Calculated properties

Crystal & Space group & Method & Largest clamped electro-optic coefficient [pm/V] & Constant-strain n³r normalised by the permittivity along the field for the most favourable direction [pm/V] & Largest n³r at constant strain [pm/V] \\
\hline
AgHg2BS4 & Pmn21 & at 0 K, r²SCAN & 10.45 & 12.87 & 246.4 \\